Computed values

We ran PBEsol on Y3AsS2 (P-3m1) (on the lattice of Sc3AsS2) and found that its phonon-limited basal-plane resistivity at 300 K is 12.62 μΩ-cm, its phonon-limited electrical resistivity ρc at 300 K is 14.88 μΩ-cm, its total EPC strength λ is 0.331 and its electronic mean free path ℓ at 300 K is 10.77 nm.
We ran r2SCAN+D3(BJ) on FeNiSe (P-3m1) and found that its formation enthalpy is -0.16 eV per atom.
When RbK2BiSe3 (P213) is calculated with r2SCAN+rVV10, the energy separation between the two highest valence bands is 0.00 eV.
We ran r2SCAN on Ni5PtZn6 (Cmmm) and found that its color coordinate L* is 80, its a* (CIELAB colour) is -1, its b* value is 11 and its chroma (C*ab) is 11.